Computed values

| crystal | symmetry | functional | result |
|---|---|---|---|
| TiNbS4 | Cmmm | DFT (PBE) | unit cell volume 240.6 Å³; number of atoms in the cell 12 |
| Mg₃BeN₂O | P4/mmm | DFT-LDA | unit cell volume (Z = 1) 69.38 Å³ |
| CdTe | R3m | HSE06 hybrid DFT | unit cell volume (hexagonal axes, 18 atoms) 636.4 Å³; volume per atom 35.36 Å³ |
| Zr₂ZnGa₃ | Fmmm | r2SCAN meta-GGA | unit cell volume 827.0 Å³; number of formula units Z 8 |
| γ-AgI | - | GFN1-xTB (tight binding) | unit cell volume 287.7 Å³; number of formula units Z 4 |
| SiGe3S4 | C2 | HSE06+D3 | unit cell volume (16 atoms) 419.1 Å³; volume per atom 26.19 Å³ |
| Mo₄SSe₅Te₂ | Pm | r2SCAN+rVV10 | unit cell volume 257.7 Å³; number of formula units Z 1 |
| Sc₂Os₃Co | R3̄m | HSE06 hybrid DFT | unit cell volume (hexagonal axes, 18 atoms) 286.8 Å³ |
| MgBaSi | P4/nmm | AM05 | unit cell volume (Z = 2) 172.4 Å³ |
| CsRbNa₂Cu₂P₂ | Pm | MACE-MPA-0 (machine-learned potential) | unit cell volume 224.4 Å³; number of formula units Z 1; volume per atom 28.05 Å³ |
| Sr6SbAs2Br3 | C2/m | DFT (PBEsol) | unit cell volume 795.3 Å³; number of atoms in the cell 24 |
| B2SbN | P-4m2 | DFT (PBEsol) | unit cell volume 47.08 Å³; number of atoms in the cell 4; volume per atom 11.77 Å³ |
| Li6BN3 | Pmmm | r2SCAN meta-GGA | unit cell volume (Z = 1) 105.1 Å³; volume per atom 10.51 Å³ |
| MgSn2P2 | Cmc21 | HSE06 hybrid DFT | unit cell volume (Z = 4) 497.4 Å³ |
| MnPt₅Co₆ | Cmmm | DFT (PBEsol) | unit cell volume (24 atoms) 305.0 Å³; volume per atom 12.71 Å³ |
| EuCu₂ | Imma | r2SCAN meta-GGA | unit cell volume (Z = 4) 229.0 Å³; volume per atom 19.08 Å³ |
| Ca3AgIn2 | Cmmm | r2SCAN meta-GGA | unit cell volume (Z = 2) 325.9 Å³ |
| Sb₂AsPO₁₀ | C2 | DFT (PBE) | unit cell volume 377.5 Å³; number of atoms in the cell 28; volume per atom 13.48 Å³ |
| KSrRuO4 | P4/nmm | r2SCAN+rVV10 | unit cell volume 194.0 Å³; number of atoms in the cell 14 |
| CuGa3P2S2 | P-4m2 | MACE-MPA-0 (machine-learned potential) | unit cell volume (Z = 1) 160.7 Å³ |
| ZrPdSi₂ | Pmn2₁ | PET-OMat-S (machine-learned potential) | unit cell volume 127.1 Å³; number of formula units Z 2 |
| In₃Ga₃Al₄P₆Bi₄ | Cm | PET-OMat-S (machine-learned potential) | unit cell volume 1083 Å³; number of atoms in the cell 40; volume per atom 27.08 Å³ |
| RbScO2 | R-3m | PET-OMAD-S (machine-learned potential) | unit cell volume (hexagonal axes, Z = 3) 172.4 Å³ |
| InTe | R3m | PET-OMAD-S+D3(BJ) (machine-learned potential) | unit cell volume (hexagonal axes) 391.8 Å³; number of atoms in the cell 12 |
| IrOTe | P3m1 | PBE+rVV10L | unit cell volume 51.01 Å³; number of formula units Z 1 |
| wurtzite AlN | P63mc | PET-MAD-S 1.6 (machine-learned potential) | unit cell volume 41.63 Å³; number of atoms in the cell 4 |
| NaKSeS | P3m1 | r2SCAN meta-GGA | unit cell volume 115.8 Å³; number of formula units Z 1 |
| Zr5C4O | C2/m | r2SCAN meta-GGA | unit cell volume (20 atoms) 258.2 Å³ |
| B₄Ge | R3̄m | DFT (PBEsol) | unit cell volume (hexagonal axes, Z = 9) 427.5 Å³ |
| Hf₃S₂Se₃Te | Cm | optPBE-vdW | unit cell volume 473.2 Å³; number of formula units Z 2 |
| Sr₂YNbO₆ | P4/mmm | DFT (PBEsol) | unit cell volume (Z = 1) 144.5 Å³ |
| UV₂O₆ | P3̄1m | r2SCANh | unit cell volume (9 atoms) 102.5 Å³ |